CuAlCl4 (Pna21) was studied in r2SCAN+rVV10, where its energy above hull equals 9 meV/atom, its cohesive energy equals 3.63 eV/atom and its density equals 2.74 g/cm³. Cd2BeTe3 (P6_1) was studied in r2SCAN+rVV10, where its calculated least direct gap equals 1.96 eV. Within r2SCAN+rVV10, Rb2SiS3 (C2/m) (at 300 K) is found to have a frequency below which heat is carried (50%) of 35 cm-1 and a frequency below which heat is carried (90%) of 101 cm-1. CaYNiO4 (I4mm) was studied in r2SCAN+U, where its electrons per atom (filled shells, Y 4d) equals 1.2, its band centre from the Fermi level (filled shells, Y 4d) equals -3.38 eV, its electrons per atom (filled shells, Ni 3d) equals 8.0, its band centre from the Fermi level (filled shells, Ni 3d) equals -3.99 eV, its electrons per atom (filled shells, O 2p) equals 5.1 and its band centre from the Fermi level (filled shells, O 2p) equals -3.13 eV. Within r2SCAN+rVV10 with HSE06 band edges, fluorine replacing sulfur in InSbS3 (Pnma) (Wyckoff position 4c at (0.31, 0.25, 0.21), growth conditions giving the defect its lowest formation energy) (remark: further charges may be stable) is found to have a formation energy with Fermi level at valence band top (charge +1) of -0.62 eV, a formation energy with Fermi level at valence band top (charge 0) of 1.10 eV and a formation energy with Fermi level at valence band top (charge -1) of 2.69 eV. ZrMoSe2Te2 (P-6m2) was studied in rVV10 (remark: without LO-TO splitting), where its highest zone-center phonon equals 298 cm⁻¹. Cd3STe2 (P-3m1) was studied in PBEsol, where its volume equals 24.4 Å³ per atom. RbIrSe2 (R-3m) was studied in PET-OMAD-S (machine-learned potential), where its volume equals 23.3 Å³ per atom.